Simulation summary

## monoclinic Zn2HfO4 [C2/m, #12]
DFT-r2SCAN results
bulk modulus: 85 GPa

## La5Ti2O12 [C2/m]
DFT-r2SCAN results
remark: In frozen waves, with the same functional and other k-points, the mode nearest to the one at 22 cm⁻¹ lies at 4, so that frequency is doubtful
bulk modulus: 138 GPa